r2SCAN gives Sr2Pt3AgSi4 (space group #115) an elastic tensor component C11 of 190 GPa, an elastic tensor component C12 of 64.7 GPa, an elastic tensor component C13 of 94.2 GPa, an elastic tensor component C33 of 182 GPa, an elastic tensor component C44 of 62.5 GPa and an elastic tensor component C66 of 32.3 GPa.